First-principles data

We ran r2SCAN on Y6BiS4 [Cmcm] and found that its number of electrons per f.u. not assigned to any atom is 0.22.
When AlY5 [Cmmm, no. 65] is calculated with r2SCAN, the number of electrons per f.u. not assigned to any atom is 0.42.
We ran r2SCAN on Ca5Cu [P4/mmm, no. 123] and found that its number of electrons per f.u. not assigned to any atom is 0.21.
When Co6Ga2Y3 [Im-3m, no. 229] is calculated with r2SCAN, the number of electrons per f.u. not assigned to any atom is 0.26.